DFT results

formula  space group  theory  ħω_p (intraband, unscreened) [eV]  minimum unscreened plasma energy over polarizations [eV]  LSPR quality factor −ε′/ε″ (λ = 633 nm)  solar-weighted absorptance of an optically thick sample [%]  luminous transmittance of a 10 nm thick film [%]  spectral width of the indefinite-permittivity range [eV]
Au3Sb  Pnma  r2SCAN meta-GGA  4.42  3.45  0.76  27  19  0.00